First-principles data

Ba2VSe4 (space group P21/m) by r2SCAN+rVV10 -> Ba 5p electron count per atom (filled states) 6.0, mean energy of the filled barium 5p states measured from the valence band edge -13.49 eV, V 3d electron count per atom (filled states) 3.7, mean energy of the filled vanadium 3d states measured from the valence band edge -2.66 eV, Se 4p electron count per atom (filled states) 5.0, mean energy of the filled selenium 4p states measured from the valence band edge -2.84 eV
orthorhombic Au₂La₅Ni₂ (space group Cmce, No. 64) by r2SCAN -> Au 5d electron count per atom (filled states) 9.5, occupied Au 5d band center relative to the Fermi level -4.96 eV
trigonal BiCdNpO₆ (space group P3̄1c, No. 163) by r2SCAN -> Bi 6s electron count per atom (filled states) 1.8, mean energy of the filled bismuth 6s states measured from the valence band edge -8.29 eV, Bi 6p electron count per atom (filled states) 1.1, mean energy of the filled bismuth 6p states measured from the valence band edge -4.09 eV, Cd 4d electron count per atom (filled states) 9.9, mean energy of the filled cadmium 4d states measured from the valence band edge -7.07 eV
MnAuZn3 (space group Cmcm) by r2SCAN -> Mn 3d electron count per atom (filled states) 5.7, occupied Mn 3d band center relative to the Fermi level -3.43 eV, Au 5d electron count per atom (filled states) 9.7, occupied Au 5d band center relative to the Fermi level -5.57 eV, Zn 3d electron count per atom (filled states) 10, occupied Zn 3d band center relative to the Fermi level -7.93 eV